Within MS-PBEl, HfZr7Si8 in Cm (remark: doubtful: it includes the strain energy of another functional's geometry) is found to have a ΔE_mix vs. Pnma HfSi and Pnma ZrSi of 0.711 meV atom⁻¹.